DFT results

| compound | symmetry | method | result |
|---|---|---|---|
| bismuth niobium oxide BiNbO4 | C2/c, #15 | r2SCAN | m* of holes at 5° from the c-axis 0.55 m0; valence-band hole effective mass at an angle of 5° to the reciprocal axis a* 0.74 m0; mh* along b 5.0 m0 |
| potassium yttrium hafnium selenide K3Y3HfSe8 | R-3m, #166 | r2SCAN+rVV10 | hole eff. mass (ab plane) 0.49 m0; hole effective mass along [001] 6.6 m0 |
| EuVO2(SeO3)2 | P-1, #2 | r2SCAN | valence-band hole effective mass at an angle of 2° to the reciprocal axis a* 4.6 m0; effective hole mass along a direction 2 degrees from the crystallographic b axis 14 m0; hole effective mass at 3 degrees from the direction perpendicular to the ab plane 26 m0 |
| cesium strontium yttrium chloride CsSrYCl6 | P312, #149 | r2SCAN+rVV10 | hole eff. mass (ab plane) 16 m0; hole effective mass along [001] 8.5 m0 |
| C18H16MnN5O4 | P-1 | r2SCAN+rVV10 | effective mass of holes in the [1−10] direction 0.88 m0 |
| C4N4S3 | Pbcn, #60 | r2SCAN+rVV10 | hole effective mass along [001] 2.7 m0; mh* along a 3.6 m0 |
| rubidium indium iodide RbIn4I5 | I4/m, #87 | r2SCAN+rVV10 | hole eff. mass (ab plane) 0.76 m0; hole effective mass along [001] 0.29 m0 |
| Bi2AmO4I | P4/mmm | r2SCAN | hole eff. mass (ab plane) 18 m0 |
| cesium bismuth gallium oxide Cs2Bi2Ga2O7 | P-3m1, #164 | r2SCAN | hole eff. mass (ab plane) 24 m0 |
| cesium tin oxide Cs4SnO4 | P21/c, #14 | r2SCAN+rVV10 | mh* along b 8.4 m0; valence-band hole effective mass at an angle of 11° to the reciprocal axis a* 32 m0; m* of holes at 11° from the c-axis 46 m0 |
| K2NdHoTe4 | P2/m | r2SCAN+rVV10 | mh* along a 0.38 m0; mh* along b 0.38 m0; effective hole mass along the ab-plane normal 2.1 m0 |
| thallium vanadium tungsten oxide TlVW2O8 | P-3m1, #164 | r2SCAN+U | hole eff. mass (ab plane) 4.1 m0 |